Calculated properties

1. tetragonal lanthanum copper oxytelluride (space group P4/nmm): optB88-vdW E_form -2.02 eV/atom
2. tetragonal Pd2CaGeSi (space group P4/nmm): HSE06 hybrid DFT E_form -0.80 eV/atom